crystal; symmetry; method; remark; result
gamma-GeSe; P63mc; HSE06+SOC; -; "intrinsic electrical conductivity in the a direction divided by the relaxation time at 300 K 0.074 ×10¹⁸ per Ω m s; intrinsic electrical conductivity in the a direction divided by the relaxation time at 600 K 1.4 ×10¹⁸ per Ω m s; intrinsic electrical conductivity in the a direction divided by the relaxation time at 900 K 4.5 ×10¹⁸ per Ω m s; undoped electrical conductivity over relaxation time along the c axis at 300 K 0.066 ×10¹⁸ per Ω m s; undoped electrical conductivity over relaxation time along the c axis at 600 K 0.98 ×10¹⁸ per Ω m s; undoped electrical conductivity over relaxation time along the c axis at 900 K 2.7 ×10¹⁸ per Ω m s"
tetragonal MgSnSb₂; I4̄2d, No. 122; r2SCAN+SOC; The undoped crystal's own electrons and holes change the coefficient by 10 μV/K or more up to 10¹⁹ per cm³ at 900 K, and the second set's often at heavier doping and lower temperature too. Those values hang on the gap, and on giving electrons and holes the same relaxation time. r2SCAN usually makes a gap too narrow. HSE06 gives these bands a gap of 0.85 eV; "intrinsic electrical conductivity divided by the relaxation time at 600 K 0.0059 ×10¹⁸ per Ω m s; intrinsic electrical conductivity divided by the relaxation time at 900 K 0.11 ×10¹⁸ per Ω m s"